compound & space group & system & method & remark & net magnetization [Bohr magnetons per atom] & expt. \\
\hline
triclinic Na$_{6}$P$_{4}$O$_{10}$·4H$_{2}$O & No. 2 & - & r2SCAN+rVV10 & - & 0.00 & - \\
orthorhombic LiCuPtO$_{4}$ & No. 74 & - & r2SCAN+U & - & 0.00 & - \\
tetragonal VW$_{2}$Ru$_{5}$B$_{2}$ & No. 127 & - & r2SCAN & - & 0.00 & - \\
rhombohedral TiNb$_{3}$O$_{6}$ & No. 148 & - & r2SCAN & - & 0.00 & - \\
cubic Y$_{4}$MgPd & No. 216 & - & r2SCAN & - & 0.10 & - \\
orthorhombic Co$_{5}$As & No. 65 & - & r2SCAN & - & 1.37 & - \\
Fe5CoPt4 & Pmmm & - & r2SCAN & - & 1.91 & - \\
L12 FePt$_{3}$ & - & at 7.5 GPa & PBEsol & not the ground state & 1.06 & FePt3 (disordered, Fm-3m) at ambient pressure: saturation moment per atom = 1 μB (disordered by plastic deformation, 24.9 at.% Fe) \\
L12 La$_{3}$In & No. 221 & - & r2SCAN & - & 0.23 & - \\
tetragonal Hg$_{2}$GeSe$_{4}$ & No. 121 & - & HSE06 & - & 0.00 & - \\
orthorhombic BaSr$_{2}$In & No. 71 & - & r2SCAN & - & 0.19 & - \\
monoclinic Ca$_{2}$RuAg$_{3}$O$_{6}$ & No. 12 & - & r2SCAN & - & 0.25 & - \\
trigonal VMoSe$_{3}$Te & No. 156 & - & rVV10 & - & 0.15 & - \\
trigonal VPt$_{2}$Te$_{6}$ & No. 164 & - & r2SCAN+D3(BJ) & - & 0.20 & - \\
Br$_2$Cl$_4$Cs$_2$Ir & I4/mmm, tetragonal & (100) surface, 14.8 Å film & r2SCAN & - & 0.11 & - \\
monoclinic GdSiO & No. 12 & - & r2SCANh & - & 0.00 & - \\
monoclinic AgMgGaSe$_{3}$ & No. 9 & - & r2SCAN+rVV10 & - & 0.00 & - \\
rhombohedral Nb$_{15}$Al$_{3}$Sn$_{2}$ & No. 155 & - & r2SCAN & - & 0.00 & - \\
tetragonal BeAl$_{2}$SnAs$_{4}$ & No. 121 & - & r2SCAN+rVV10 & - & 0.00 & - \\
orthorhombic Zr$_{6}$ON$_{2}$ & No. 58 & - & r2SCAN & - & 0.00 & - \\
hexagonal SrAlSn & No. 187 & - & r2SCAN & - & 0.00 & - \\
tetragonal CdBe$_{4}$Te$_{5}$ & No. 82 & - & HSEsol & - & 0.00 & - \\
cubic Ba$_{2}$Sr$_{6}$RhIn & No. 225 & - & r2SCAN & - & 0.01 & - \\
orthorhombic LuYPd$_{4}$Ag$_{4}$ & No. 38 & - & r2SCAN & - & 0.00 & - \\